Formula; Symmetry; Case; Theory; Remark; Result
Cs2Rb3OsO6; C2/m, No. 12; -; r2SCAN; -; "energy above hull (E_hull) 17 meV per atom; crystal binding energy relative to isolated atoms 3.86 eV/atom; mass density 5.45 g/cm3; heat of formation with spin-orbit effects included -1.465 eV/atom"
CaYNiTaO6; Pc, No. 7; -; r2SCAN+U; -; cell volume per atom 11.7 Å³/atom
Ag2ZnSiTe4; I-42m, No. 121; -; r2SCAN+rVV10 and r2SCAN; -; "Fröhlich coupling constant α for electrons 0.145; conduction-band polaron binding energy 3.2 meV; electron-polaron mass m_pol 0.095 m₀; hole Fröhlich coupling constant 0.307; binding energy E_pol of a hole polaron 6.9 meV; hole-polaron mass m_pol 0.45 m₀"
CoInTeO6; P312, No. 149; at 300 K; r2SCAN+U; -; "heat-carrier mean free path (median) 86 nm; thermal-conductivity-weighted median phonon group velocity 3.4 km/s; κ-weighted median phonon relaxation time 22 ps"
CuV2Se4; Fd-3m, No. 227; -; r2SCAN; -; "Vzz(Cu) -0.43 ×10²¹ V/m²; EFG asymmetry (Cu) 0.00; Cu NQCC (absolute value) 2.29 MHz; highest-frequency Cu NQR line 1.14 MHz; Vzz(V) -3.45 ×10²¹ V/m²; EFG asymmetry (V) 0.26"
AgMn(SeO4)2; C2/m, No. 12; -; r2SCAN; -; largest magnetic moment from the spin density integrated over an atomic sphere 3.26 μ_B
Sn2SSe3; P3m1; neutral Sn-on-S antisite (site 1 of 2), 36-atom cell, from the pure elements; rVV10; -; E_form 0.72 eV
Ag2Cr2PS6; C2/m, No. 12; -; r2SCAN; -; "TN 577 K; MFA critical temperature Tc 1010 K; Curie-Weiss temperature θCW 1010 K; energy span of the magnon dispersion 304 meV"
GaHf4S8; R-3m, No. 166; -; r2SCAN; -; "average volume of gallium atoms by Bader partitioning 21.9 Å^3; average volume of hafnium atoms by Bader partitioning 12.3 Å^3; average volume of sulfur atoms by Bader partitioning 29.6 Å^3"
Nb2ReB2; P4/mbm, No. 127; -; isotropic Eliashberg theory in PBEsol; -; isotropic Migdal–Eliashberg critical temperature 0.6 K
CeGdH2Br4; P-6m2, No. 187; -; r2SCAN+rVV10; -; "H 1s electron count per atom (filled states) 1.1; occupied H 1s band center relative to the valence band maximum -3.72 eV; Br 4p electron count per atom (filled states) 5.3; occupied Br 4p band center relative to the valence band maximum -3.86 eV"
Ba4RhS; C2/m; -; r2SCAN+rVV10; -; "minimum Ba–Rh interatomic distance 2.98 Å; minimum Ba–S interatomic distance 3.13 Å"
cesium hexachloroniobate(V); R-3, No. 148; -; LDA; -; cell volume per atom 25.7 Å³/atom
Na2S (110) [Fm-3m] deposited on Ge (110) [Fd-3m], coincidence cell 3; -; -; r2SCAN+rVV10 with HSE06 band edges; -; "valence-band offset (film minus the substrate) -2.79 eV; conduction-band offset (film minus the substrate) 0.124 eV"
InAlS2; I4/mcm, No. 140; -; HSE06; -; formation energy from the elements -0.88 eV/atom
EuZn2Ge2; P4/nmm, No. 129; -; r2SCAN; -; (ρλ)_max (worst transport axis) 303 ×10⁻¹⁶ Ω m²
Y4Si2C; C2/m, No. 12; -; r2SCAN; -; "Drude plasma frequency 2.15 eV; rms electron group velocity at EF 3.43 ×10⁵ m/s; product of electrical resistivity ρ and carrier mean free path λ 38.9 ×10⁻¹⁶ Ω m²; minimum unscreened plasma frequency 1.49 eV; largest principal plasma frequency 2.78 eV; ρλ product along the best axis 25.0 ×10⁻¹⁶ Ω m²"
monoclinic Cu2SiS3; Cc; -; r2SCAN; -; "Cu root mean square displacement (1D RMSD) at 298 K 0.120 Å; Si root mean square displacement (1D RMSD) at 298 K 0.083 Å; S root mean square displacement (1D RMSD) at 298 K 0.089 Å"
bismuth diselenide; C2/m, No. 12; iodine-on-selenium substitution, site 4i at 0.31 0 0.38, in the growth that favours it most; r2SCAN+rVV10 with HSE06 band edges; -; "formation energy (charge +1, Fermi level at VBM) 0.66 eV; formation energy (charge 0, Fermi level at VBM) 1.45 eV; formation energy (charge -1, Fermi level at VBM) 2.50 eV"
ZnMnCl4; P2/m, No. 10; -; r2SCAN+U+rVV10; -; "minimum Zn–Cl interatomic distance 2.46 Å; minimum Mn–Cl interatomic distance 2.53 Å"
NbAu4; I4/mmm; -; r2SCAN; -; "wavelength of the reflectance dip 480 nm; reflectance at the dip minimum 46 %"
TiMo3N4; Fmm2, No. 42; -; HSE06; -; computed band gap Eg 0.00 eV
RuO2 (100) [P42/mnm]/Co (0001) [P63/mmc] interface; -; -; r2SCAN+rVV10; -; "interfacial work of separation 3.05 J/m²; shortest nearest-neighbor distance across the interface 1.90 Å; contact potential difference Φ(film) − Φ(substrate) 0.704 eV"
ZrIr6Ga5; Cmmm, No. 65; Mössbauer hyperfine parameters of 193Ir; r2SCAN; -; ⟨δ⟩ relative to Ir metal -0.66 mm/s
BaCa6Mg2; C2/m, No. 12; -; r2SCAN; -; "Drude plasma frequency 2.85 eV; rms electron group velocity at EF 3.57 ×10⁵ m/s; product of electrical resistivity ρ and carrier mean free path λ 23.6 ×10⁻¹⁶ Ω m²; minimum unscreened plasma frequency 2.71 eV; largest principal plasma frequency 2.99 eV; ρλ product along the best axis 21.9 ×10⁻¹⁶ Ω m²"
Ti2RhPtGe2; P-6m2, No. 187; -; PET-OMat-S (machine-learned potential); -; lowest q = 0 optical phonon frequency ν_opt (minus sign if imaginary) 62.94 cm⁻¹
beta-tantalum oxynitride; P21/c, No. 14; -; r2SCANh; -; magnetic moment 0.00 μB per atom
α-zinc molybdate; -; at 300 K; r2SCAN; -; CV 2.18 MJ/(m³ K)
NbMoGe2Si2; Amm2, No. 38; -; HSE06; -; near-Fermi-level density of states (DOS, window half-width ≈ 0.2 eV) 0.242 states/eV per atom
Cd4ZnO5; R3m, No. 160; p-type conduction; r2SCAN + spin-orbit coupling; The undoped crystal's own electrons and holes change the coefficient by 10 μV/K or more up to 10¹⁹ per cm³ at 300 K, up to 10²⁰ at 600 K and up to 10²⁰ at 900 K, and the second set's often at heavier doping and lower temperature too. Those values, of which some even have their sign reversed, hang on the gap, and on giving electrons and holes the same relaxation time. r2SCAN usually makes a gap too narrow; "Seebeck coefficient α for a doping density of 1e+18/cm³ at 900 K -106 μV K⁻¹; Seebeck coefficient α for a doping density of 1e+19/cm³ at 900 K -96 μV K⁻¹; Seebeck coefficient α for a doping density of 1e+20/cm³ at 900 K 108 μV K⁻¹; Seebeck coefficient α for a doping density of 1e+21/cm³ at 900 K 214 μV K⁻¹"
Ca2Au3Ga; R-3m, No. 166; -; SevenNet-l3i5 (machine-learned potential); -; "Hill shear modulus 15.58 GPa; Hill-averaged Young's modulus 43.33 GPa; C11 84.43 GPa; C12 50.96 GPa; C13 53.47 GPa; C33 118.3 GPa"
amorphous DyInO3 on Si; -; -; r2SCAN with hybrid band edges; "a learned potential made the glass; this method failed its lab check; 4f levels left out"; "electron injection barrier -0.153 eV; hole injection barrier 2.871 eV"